Simulation summary

formula, space group, method, remark, undoped Seebeck coefficient with scattering by density of states (900 K) [μV/K]
AuOF, R-3, r²SCAN + SOC, "The holes are so heavy that they may hop rather than move in bands, which the calculation assumes", -1025
4H-ZnSe, -, r²SCAN + SOC, -, -990